Calculated properties

KSrNpCl6 [P-31c] by r2SCAN+U => magnitude of e²qQ/h at the Sr site 20.8 MHz, frequency of the uppermost Sr NQR line 3.46 MHz, electric field gradient Vzz at Cl -3.02 ×10²¹ V/m², EFG asymmetry parameter η at the Cl site 0.73, magnitude of e²qQ/h at the Cl site 5.96 MHz, frequency of the uppermost Cl NQR line 3.24 MHz
Mn3Co [P42/mnm, no. 136], (221) facet by DFT (r2SCAN) => workfunction 4.5 eV
Zr2Ir3Si4 [Cmce] by DFT (r2SCAN) => L* 75, CIELAB a* -1, CIELAB yellow-blue coordinate b* 5, chroma C* 5
Sr2Pd3AgAs4 [P-4m2] by DFT (r2SCAN) => dNN(Pd–As) 2.50 angstrom, dNN(Ag–As) 2.66 angstrom, dNN(Sr–As) 3.36 angstrom